Simulation summary

LaTiSbO6 (space group P6322) by PBEsol, quasi-harmonic to first order, at constant pressure, with the electrons' part, if any -> heat capacity at constant pressure at 300 K by PBEsol 173.7 J/(mol K)
α′-FeCo by PBEsol, quasi-harmonic to first order, at constant pressure, with the electrons' part, if any -> heat capacity at constant pressure at 300 K by PBEsol 46.8 J/(mol K)
BaZnSbF (space group P4/nmm) by PBEsol, quasi-harmonic to first order, at constant pressure, with the electrons' part, if any -> heat capacity at constant pressure at 300 K by PBEsol 98.4 J/(mol K)
Sc2Si (space group Pnma) by PBEsol, quasi-harmonic to first order, at constant pressure, with the electrons' part, if any (remark: relaxed again to an a axis 16% shorter than its try's) -> heat capacity at constant pressure at 300 K by PBEsol 70.5 J/(mol K)